RbC4O2N2H3S (C2/m), calculated at 300 K by r2SCAN => lattice thermal conductivity within one 100 nm grain (a) 0.51 W/(m K)
ordered Ga0.2Al0.8Sb (Imm2), calculated at 600 K by r²SCAN+rVV10 => lattice thermal conductivity within one 100 nm grain (a) 7.0 W/(m K), lattice thermal conductivity within one 100 nm grain (b) 4.5 W/(m K), lattice thermal conductivity within one 100 nm grain (c) 5.6 W/(m K)
ReBr3 (R-3m), calculated at 300 K by r²SCAN+rVV10 => lattice thermal conductivity within one 100 nm grain (a) 0.54 W/(m K), lattice thermal conductivity within one 100 nm grain (b) 0.54 W/(m K), lattice thermal conductivity within one 100 nm grain (c) 0.32 W/(m K)
KErS2O8 (P21/c), calculated at 300 K by r2SCAN => lattice thermal conductivity within one 100 nm grain (b) 0.72 W/(m K)
Sr2Ni2ZrS5 (C2/m), at 300 K by r2SCAN => lattice thermal conductivity within one 100 nm grain (a) 1.2 W/(m K), lattice thermal conductivity within one 100 nm grain (b) 2.3 W/(m K), lattice thermal conductivity within one 100 nm grain (c) 1.0 W/(m K)
Sc2Ba3O5Se (P4/mmm), calculated at 300 K by r2SCAN => lattice thermal conductivity within one 100 nm grain (a) 3.7 W/(m K), lattice thermal conductivity within one 100 nm grain (b) 3.7 W/(m K), lattice thermal conductivity within one 100 nm grain (c) 1.1 W/(m K)
mackinawite (FeS), calculated at 300 K by r²SCAN+rVV10 => lattice thermal conductivity within one 100 nm grain (a) 9.6 W/(m K), lattice thermal conductivity within one 100 nm grain (b) 9.6 W/(m K), lattice thermal conductivity within one 100 nm grain (c) 1.0 W/(m K)
Sr2GaTaO6 (C2/m), at 300 K by r2SCAN => lattice thermal conductivity within one 100 nm grain (a) 3.9 W/(m K), lattice thermal conductivity within one 100 nm grain (b) 4.1 W/(m K), lattice thermal conductivity within one 100 nm grain (c) 4.3 W/(m K)
ordered Mg0.5Hg0.5Se (P21/m), calculated at 300 K by r²SCAN+rVV10 => lattice thermal conductivity within one 100 nm grain (a) 1.6 W/(m K), lattice thermal conductivity within one 100 nm grain (b) 1.1 W/(m K), lattice thermal conductivity within one 100 nm grain (c) 1.4 W/(m K)
ThSe2 (Pnma), calculated at 300 K by r²SCAN+rVV10 => lattice thermal conductivity within one 100 nm grain (a) 1.4 W/(m K), lattice thermal conductivity within one 100 nm grain (b) 1.3 W/(m K), lattice thermal conductivity within one 100 nm grain (c) 1.2 W/(m K)
ordered SnSe0.25S0.75 (Pm), calculated at 300 K by r²SCAN+rVV10 => lattice thermal conductivity within one 100 nm grain (a) 1.1 W/(m K), lattice thermal conductivity within one 100 nm grain (b) 2.6 W/(m K), lattice thermal conductivity within one 100 nm grain (c) 0.69 W/(m K)
GaCa2SbO6 (P21/c), calculated at 600 K by r2SCAN => lattice thermal conductivity within one 100 nm grain (a) 3.0 W/(m K), lattice thermal conductivity within one 100 nm grain (b) 2.9 W/(m K), lattice thermal conductivity within one 100 nm grain (c) 3.2 W/(m K)
In5AgS8 (P-42m), calculated at 300 K by r²SCAN+rVV10 => lattice thermal conductivity within one 100 nm grain (a) 2.1 W/(m K), lattice thermal conductivity within one 100 nm grain (b) 2.1 W/(m K), lattice thermal conductivity within one 100 nm grain (c) 0.51 W/(m K)
MnMg3Te4 (Pmn21), calculated at 300 K by r²SCAN+rVV10 => lattice thermal conductivity within one 100 nm grain (a) 3.9 W/(m K), lattice thermal conductivity within one 100 nm grain (b) 3.9 W/(m K), lattice thermal conductivity within one 100 nm grain (c) 4.2 W/(m K)
YCrB2O6 (R-3), calculated at 600 K by r²SCAN+U => lattice thermal conductivity within one 100 nm grain (a) 4.9 W/(m K), lattice thermal conductivity within one 100 nm grain (b) 4.9 W/(m K), lattice thermal conductivity within one 100 nm grain (c) 3.5 W/(m K)
perovskite ScPrO3, calculated at 300 K by r2SCAN => lattice thermal conductivity within one 100 nm grain (a) 3.1 W/(m K), lattice thermal conductivity within one 100 nm grain (b) 3.4 W/(m K), lattice thermal conductivity within one 100 nm grain (c) 3.4 W/(m K)
Ga2Te5 (C2/m), calculated at 300 K by r²SCAN+rVV10 => lattice thermal conductivity within one 100 nm grain (a) 0.47 W/(m K), lattice thermal conductivity within one 100 nm grain (b) 4.4 W/(m K), lattice thermal conductivity within one 100 nm grain (c) 0.71 W/(m K)
GaInZn2O5 (P63/mmc), calculated at 600 K by r2SCAN => lattice thermal conductivity within one 100 nm grain (a) 8.1 W/(m K), lattice thermal conductivity within one 100 nm grain (b) 8.1 W/(m K), lattice thermal conductivity within one 100 nm grain (c) 3.1 W/(m K)
SrVO3 (P21/m), at 600 K by r²SCAN+U => lattice thermal conductivity within one 100 nm grain (a) 1.9 W/(m K), lattice thermal conductivity within one 100 nm grain (b) 2.9 W/(m K), lattice thermal conductivity within one 100 nm grain (c) 1.2 W/(m K)
SnBeSb2 (I-42d), calculated at 300 K by r²SCAN+rVV10 => lattice thermal conductivity within one 100 nm grain (a) 6.2 W/(m K), lattice thermal conductivity within one 100 nm grain (b) 6.2 W/(m K), lattice thermal conductivity within one 100 nm grain (c) 4.9 W/(m K)
ScGeMoO6 (P42nm), calculated at 300 K by r²SCAN+U => lattice thermal conductivity within one 100 nm grain (a) 7.6 W/(m K), lattice thermal conductivity within one 100 nm grain (b) 7.6 W/(m K), lattice thermal conductivity within one 100 nm grain (c) 7.0 W/(m K)
CaTaWO6 (P42nm), at 600 K by r²SCAN+U => lattice thermal conductivity within one 100 nm grain (a) 3.1 W/(m K), lattice thermal conductivity within one 100 nm grain (b) 3.1 W/(m K), lattice thermal conductivity within one 100 nm grain (c) 2.4 W/(m K)
TiFeLaCaO6 (Pc), calculated at 300 K by r²SCAN+U => lattice thermal conductivity within one 100 nm grain (a) 2.8 W/(m K), lattice thermal conductivity within one 100 nm grain (b) 2.5 W/(m K), lattice thermal conductivity within one 100 nm grain (c) 2.7 W/(m K)